{"compound": "KRb3Cs2F6", "space_group": "C2/m, no. 12", "method": "DFT (r2SCAN)", "field gradient Vzz (Cs) [×10²¹ V/m²]": 2.32, "field gradient's asymmetry (Cs)": 0.90, "quadrupole coupling size (Cs) [MHz]": 0.192, "highest NQR line (Cs) [MHz]": 0.038, "field gradient Vzz (K) [×10²¹ V/m²]": 0.82, "field gradient's asymmetry (K)": 0.49}